We ran LDA on tetragonal CoNi5Ti in I4mm, no. 107 and found that its near-Fermi-level density of states (DOS, window half-width ≈ 0.2 eV) is 1.502 states/eV per atom, its electron spin polarization in an energy window around E_F is -53.85 % and its largest atomic spin magnetic moment is 1.572 μ_B.
We ran HSE06 on orthorhombic ordered Rh2Ga0.5Al0.5Sn in Pmmm, no. 47 and found that its near-Fermi-level density of states (DOS, window half-width ≈ 0.2 eV) is 0.260 states/eV per atom.